Computed values

Within DFT-PBEsol, Ni3Cu (space group P4/mmm) is found to have a unit cell volume of 42.41 Å³, a number of atoms in the cell of 4 and a volume per atom of 10.60 Å³.
Within WC, Pb2ZrSnO6 (space group Pmm2) is found to have a unit cell volume (Z = 1) of 142.9 Å³.
Within DFT-r2SCAN, Au2MoO4 (space group P2/c) is found to have a unit cell volume (14 atoms) of 197.8 Å³.
MgRuSn2O6 (space group C2/m) was studied in MACE-MPA-0 (machine-learned potential), where its unit cell volume equals 242.9 Å³ and its number of atoms in the cell equals 20.
K2FeF6 (space group I4/mmm) was studied in r2SCAN+U, where its unit cell volume (18 atoms) equals 270.7 Å³.
Within DFT-PBE, ZnPb (space group P4/mmm) (remark: doubtful: the k-mesh, or the interpolation on it, may be too coarse) is found to have a unit cell volume of 48.96 Å³, a number of atoms in the cell of 2 and a volume per atom of 24.48 Å³.
K2Ag2ZrS4 (space group C222) was studied in DFT-PBEsol, where its unit cell volume equals 457.6 Å³ and its number of atoms in the cell equals 18.
γ-Ge3N4 was studied in r2SCAN+D3(BJ), where its unit cell volume equals 549.5 Å³ and its number of formula units Z equals 8.